r2SCAN meta-GGA gives the silver gold mercury sulfide Ag3AuHg4S4 (P-1) (remark: doubtful: the cell and its end members may not have kept one structure) an energy of mixing from AuHgS and AgHgS in the C2/m structure of -1.559 meV/atom.